We ran DFT (r2SCAN) on full-Heusler TiCo2Sn and found that its volume of the unit cell is 222.2 Å³, its number of formula units Z is 4 and its volume per atom is 13.89 Å³. We ran DFT (PBEsol) on PbCdSnSe3 (P3m1) and found that its volume of the unit cell (Z = 1) is 153.8 Å³.